DFT results

Task: estimate the HSE06 result for a (001) slab of Tutton salt Rb2Mn(SO4)2·6H2O (top layer H (out of OH2), then half a layer of H, OH (out of OH2) and 2 O, from the bulk band edges).
Answer: surface ionization potential 6.21 eV

Q: What does r2SCAN give for the (10-10) surface of Ba3Bi2TeO9 in P-3c1 (ending in O over BaBi, from the bulk band edges)?
A: The surface ionization potential is 4.30 eV.

Q: What does LDA give for the (11-20) surface of In2Al3P4Sb in R3m (6.1 Å film)?
A: The surface ionization potential is 5.12 eV.

Task: estimate the r2SCAN result for a (11-20) slab of SrRuAlO6 in P312, no. 149 (10.0 Å thin film) (remark: doubtful).
Answer: surface ionization potential 6.25 eV

Q: What does HSE06 give for the (001) surface of SrAl2O4 in P21 (ending in AlO over Al, from the bulk band edges)?
A: The surface ionization potential is 7.96 eV.

Task: estimate the LDA+SOC result for a sheet of SiSe2 in P-4m2 (2 layers).
Answer: surface ionization potential 4.99 eV

Task: estimate the HSE06 result for a (100) slab of Al4Sb3As in P-43m, no. 215 (top layer half a layer of Sb, then 2 Al, from the bulk band edges).
Answer: surface ionization potential 5.45 eV

Task: estimate the HSE06 result for the (110) surface of Ba3AsN in C2/m (ending in BaAs over 2 Ba, from the bulk band edges).
Answer: surface ionization potential 3.02 eV

Q: What does r2SCAN give for a (010) slab of Sn4(C2O4)(PO4)2 in P21/c, no. 14 (top layer O (out of CO), then Sn, O (out of SnO), O, P, O, Sn (out of SnO), C (out of CO), 4 O, CO, Sn, SnO, O, O, P, P, O, O, SnO, Sn, CO and 4 O, from the bulk band edges)?
A: The surface ionization potential is 6.17 eV.

Task: estimate the HSE06 result for a (010) slab of monoclinic indium vanadate in C2/m, no. 12 (top layer 2 O (out of 6 O), then In, half a layer of V, 4 O (out of 6 O) and In2V2O4, from the bulk band edges).
Answer: surface ionization potential 8.01 eV

Task: estimate the HSE06 result for a (100) slab of RhSbS in P213, no. 198 (top layer SbS, then Rh, from the bulk band edges).
Answer: surface ionization potential 5.65 eV

Task: estimate the HSE06 result for a (10-1) slab of monoclinic stannous fluoride (top layer F, then F, from the bulk band edges).
Answer: surface ionization potential 5.84 eV

Task: estimate the r2SCAN result for a (100) slab of Mg2ZrO4 in C2/m, no. 12 (top layer O, then Mg, from the bulk band edges).
Answer: surface ionization potential 6.51 eV

Task: estimate the r2SCAN result for the (100) surface of SmVO4 in I41/amd (remark: 4f levels left out).
Answer: surface ionization potential 7.47 eV

Task: estimate the r2SCAN result for a (010) slab of BaCu2Sb2Se6 in P-1, no. 2 (20.4 Å thin film).
Answer: surface ionization potential 5.37 eV

Task: estimate the r²SCAN+rVV10 result for the (010) surface of Ba2BiAlS5 in Cmc21 (ending in S over Bi, from the bulk band edges).
Answer: surface ionization potential 5.63 eV